DFT results

Task: estimate the PBEsol result for ZnNbVO6 in Cm.
Answer: unit cell volume (Z = 2) 206.8 Å³

Task: estimate the r²SCAN result for CaNi5Sb3 in Cmcm.
Answer: unit cell volume 623.2 Å³ and number of formula units Z 4

Q: What does vdW-DF-cx give for L12 PtNi3 in Pm-3m?
A: The unit cell volume (Z = 1) is 47.11 Å³.

Q: What does rev-vdW-DF2 give for LaGaO3 in Pm-3m?
A: The unit cell volume (Z = 1) is 58.86 Å³.

Task: estimate the r²SCAN+rVV10 result for NaSH (sodium hydrosulfide) in P6_3mc.
Answer: unit cell volume (Z = 2) 130.3 Å³

Task: estimate the r²SCAN result for BaCo2Ge in P63/mmc (remark: doubtful).
Answer: unit cell volume 173.4 Å³ and number of formula units Z 2

Q: What does PET-OMat-S (machine-learned potential) give for Pt5Ga in P-62m?
A: The unit cell volume (Z = 1) is 93.45 Å³.

Task: estimate the r²SCAN+U result for RbTl2VF6 in P2_1/c.
Answer: unit cell volume 374.6 Å³ and number of atoms in the cell 20